[GGA-PBEsol] K2PtCl4 (P4/mmm): cell volume V = 198.9 Å³, number of atoms in the cell = 7
[r²SCAN] Ni4TiGeO8 (F-43m): cell volume V (Z = 4) = 566.2 Å³
[HSE] NbCd2Ag (P4/mmm): cell volume V (4 atoms) = 75.30 Å³, volume per atom = 18.82 Å³
[r2SCANh] Mg7CdZn4O12 (P3m1): cell volume V (24 atoms) = 233.0 Å³